First-principles data

C6H28N6S6Si2 in P-1, no. 2
functional: r²SCAN
remark: without LO-TO splitting
highest Γ-point phonon frequency: 3420 cm^-1

hexagonal La2O3 in P-3m1, no. 164, Al at the La position complexed with the H interstitial
functional: HSE06
metastable (+/0) CTL above the VBM: 4.70 eV
metastable (+/0) CTL below the CBM: 0.61 eV
metastable (0/-) CTL above the VBM: 2.53 eV
metastable (0/-) CTL below the CBM: 2.78 eV